1. RbGa4O(OH)3F8 in Cm: derived from HSE06, and from the study of self-trapping (r²SCAN, with the carrier's self-interaction removed), with any spin-orbit correction computed band gap (including any spin-orbit correction) minus the self-trapped hole level depth 1.53 eV